Calculations on monoclinic K₃Pr₂DyTe₆ (No. 12) with r2SCAN+rVV10 shifted to the HSE06 gap yield a static refractive index n(0) of 2.51, a clamped-ion dielectric permittivity ε(∞) of 6.28, a refractive index at 589 nm of 2.84, an optical anisotropy Δn in the long-wavelength limit of 0.185, a birefringence Δn at 589 nm of 0.347 and a threshold energy for direct absorption of 1 per micrometer of 2.68 eV. Calculations on In2IrO6 (Pnnm) with DFT (r2SCAN) yield a ΔHf of -1.26 eV atom⁻¹. Calculations on B2 VRu (at 600 kelvin) with DFT (r2SCAN) yield a phonon frequency below which 50% of the heat is carried of 120 cm-1 and a phonon frequency below which 90% of the heat is carried of 226 cm-1. With r2SCAN+rVV10, we obtain for amorphous Ti₀.₅₁Ba₀.₄₉Ox (remark: a learned potential made the glass) an isochoric specific heat capacity from harmonic phonons at 100 K of 0.212 J g⁻¹ K⁻¹, an isochoric specific heat capacity from harmonic phonons at 150 K of 0.291 J g⁻¹ K⁻¹, an isochoric specific heat capacity from harmonic phonons at 200 K of 0.350 J g⁻¹ K⁻¹, an isochoric specific heat capacity from harmonic phonons at 250 K of 0.393 J g⁻¹ K⁻¹, an isochoric specific heat capacity from harmonic phonons at room temperature of 0.424 J g⁻¹ K⁻¹ and an isochoric specific heat capacity from harmonic phonons at 400 K of 0.465 J g⁻¹ K⁻¹. With DFT (r2SCAN), we obtain for orthorhombic Ba₆MgAg₂ (No. 71) a ⟨q_Bader⟩(Ba) of 0.78 e, a ⟨q_Bader⟩(Mg) of -1.58 e and a ⟨q_Bader⟩(Ag) of -1.42 e. With r2SCAN with HSE06 band edges, we obtain for a substitutional Li impurity at the Cd site in rhombohedral ordered Mg₀.₅Cd₀.₅O (No. 160) (in the growth limit that most favours this defect) (remark: further charges may be stable) a defect formation energy at the valence band maximum (q = +1) of 1.27 eV, a defect formation energy at the valence band maximum (q = 0) of 1.10 eV and a defect formation energy at the valence band maximum (q = -1) of 2.08 eV. With r2SCAN+rVV10, we obtain for triclinic C₁₅H₁₆N₂O₃ (No. 2) a volume per atom of 9.1 A^3/atom. With DFT (r2SCAN), we obtain for orthorhombic TbPt₂Si (No. 62) an electric field gradient Vzz at Si of 1.73 ×10²¹ V/m². With DFT (r2SCAN), we obtain for monoclinic Ti₂MoAl₂ (No. 12) a worst-axis resistivity scaling figure of merit ρ0 × λ of 19.9 ×10⁻¹⁶ Ω m². With r2SCAN+rVV10, we obtain for tetragonal ErOBr (No. 129) (remark: 4f levels left out) an energy above hull (E_hull) of 0.0 meV/atom and a volumetric mass density of 7.43 g/cc. With DFT (r2SCAN), we obtain for hexagonal SrZnGe (No. 194) an electric field gradient Vzz at Zn of 10.1 ×10²¹ V/m², an electric field gradient asymmetry η at the zinc nucleus of 0.00, a magnitude of e²qQ/h at the Zn site of 29.9 MHz, a position of the highest-frequency peak in the zinc NQR spectrum of 8.97 MHz, an electric field gradient Vzz at Ge of -1.35 ×10²¹ V/m² and an electric field gradient asymmetry η at the germanium nucleus of 0.00. With DFT (r2SCAN), we obtain for Mn2Rh5AlB2 (P4/mbm) a PDOS(EF) of manganese 3d orbitals per eV per atom of Mn of 0.18, a PDOS(EF) of rhodium 4d orbitals per eV per atom of Rh of 0.32, a PDOS(EF) of aluminum 3p orbitals per eV per atom of Al of 0.19 and a PDOS(EF) of boron 2p orbitals per eV per atom of B of 0.14. Calculations on cubic ordered Sn₀.₁₂₅Si₀.₃₇₅Ge₀.₅ (No. 215) with SOGGA11 yield a volume per atom of 22.8 A^3/atom. With DFT (r2SCAN), we obtain for Sc6FeAs2 (P-62m) a Bader volume averaged over Sc sites of 13.4 Å^3, a Bader volume averaged over Fe sites of 35.2 Å^3 and a Bader volume averaged over As sites of 31.9 Å^3. With DFT (r2SCAN), we obtain for tetragonal Mg₅Au₄Al (No. 123) a spectral width of the indefinite-permittivity range of 0.00 eV and a mean imaginary part of the interband dielectric function from 800 to 2500 nm of 47. Calculations on orthorhombic Mg₅AgIn₆ (No. 71) with DFT (r2SCAN) yield a distance between the nearest magnesium and indium atoms of 3.07 Å and a distance between the nearest magnesium and silver atoms of 3.08 Å.